First-principles data

According to r2SCAN meta-GGA, ScPdZnGa [F-43m] has a volume-specific absorption cross-section σ_abs/V of a small sphere in H₂O (400–700 nm) of 20 μm²/μm³ and a volume-specific absorption cross-section σ_abs/V of a small sphere in H₂O (700–1350 nm) of 3.6 μm²/μm³. At the HSE06 hybrid DFT level, Li2Tl2US4 [No. 12] shows a theoretical energy gap of 2.29 eV.